DFT results

- Li2MgCdBi2 [P-4m2, No. 115]: r²SCAN cell volume V 158.5 Å³, number of formula units Z 1
- Ni2SiO4 [Fd-3m]: GGA-PBEsol cell volume V 515.6 Å³, number of atoms in the cell 56